ScGaO3 (space group R3c) by PET-MAD-S 1.6 (machine-learned potential) → volume of the conventional unit cell (hexagonal axes) 319.4 Å³, number of formula units Z 6
Be2AlRh3 (space group P-3m1) by PET-OMAD-S (machine-learned potential) → cell volume V (6 atoms) 68.46 Å³
V2WO8 (space group Cm) by MACE-MPA-0 (machine-learned potential) → unit cell volume 296.9 Å³, number of formula units Z 2
AuRuO2 (space group C2/m) by r²SCAN → volume of the unit cell 1979 Å³, number of atoms in the cell 160
Sn2IF3 (space group P-3m1) by HSE → volume of the conventional unit cell (6 atoms) 164.8 Å³
AlSb (space group F-43m) by r²SCAN → unit cell volume 236.4 Å³, number of atoms in the cell 8, volume per atom 29.55 Å³
Fe2Co3PdNi2 (space group Pmm2) by MACE-MPA-0 (machine-learned potential) → conventional cell volume (8 atoms) 95.44 Å³, volume per atom 11.93 Å³
Mn3FeCo2 (space group P4/mmm) by GGA-PBEsol → unit cell volume 65.62 Å³, number of formula units Z 1, volume per atom 10.94 Å³